DFT results

crystal; space group; functional; result
In3AsSe6; Pm; r2SCAN+rVV10; cell volume V (10 atoms) 250.6 Å³
ZrICl; C2/m; r2SCAN+D3(BJ); "cell volume V (Z = 4) 324.3 Å³; volume per atom 27.02 Å³"
Zr2HfCN2; P-3m1; DFT-PBEsol; "cell volume V 72.06 Å³; number of atoms in the cell 6; volume per atom 12.01 Å³"
Ta2FeS6; P-3; DFT-r2SCAN; cell volume V (9 atoms) 147.6 Å³
K2B2S5; Aea2; DFT-HSE06; cell volume V (36 atoms) 1208 Å³
MoW2Se4Te2; Cm; PET-OMAD-S+D3(BJ) (machine-learned potential); "cell volume V 362.3 Å³; number of atoms in the cell 18"
C14H14ClNO4; P-1; r2SCAN+rVV10; "cell volume V 629.0 Å³; number of formula units Z 2"
TaMo2N3; R32; PET-MAD-S 1.6 (machine-learned potential); "cell volume V (hexagonal axes) 186.1 Å³; number of atoms in the cell 18"